First-principles data

According to r2SCAN+rVV10 with HSE06 band edges, a vacancy on the Te sublattice (V_Te) in Cu₂MgSiTe₄ in #121 (at the allowed chemical potentials that minimize its formation energy) (remark: further charges may be stable) has a defect formation enthalpy with the Fermi energy at midgap of 2.38 eV.
At the DFT-r2SCAN level, the Mg-Zr-Au compound Mg₂ZrAu in #139 shows a heat of formation of -0.33 eV atom⁻¹.